Calculations on Si₂C₃ (space group I-4m2) with r2SCAN yield a unit cell volume of 188.4 Å³ and a number of atoms in the cell of 20.

With HSE06, we obtain for CdBe₇S₅Se₃ (space group P3m1) a unit cell volume (16 atoms) of 264.4 Å³.

Calculations on Zn2HgS3 (space group I212121) with Stillinger-Weber (force field) yield a unit cell volume (24 atoms) of 487.6 Å³ and a volume per atom of 20.32 Å³.

With PBEsol, we obtain for AuCu₂Zn (space group I-4m2) a unit cell volume of 106.5 Å³ and a number of atoms in the cell of 8.

Calculations on Bi₃Ge (space group Cm) with AM05 yield a unit cell volume (8 atoms) of 250.6 Å³ and a volume per atom of 31.33 Å³.

With r2SCAN, we obtain for GeSi₃ (space group R-3) a unit cell volume (hexagonal axes, 24 atoms) of 455.0 Å³.

Calculations on Mg6B2N (space group P-3m1) with r2SCAN yield a unit cell volume of 140.7 Å³ and a number of formula units Z of 1.

Calculations on BeZn₄Se₅ (space group I-4) with PET-OMAD-S (machine-learned potential) yield a unit cell volume of 422.8 Å³ and a number of atoms in the cell of 20.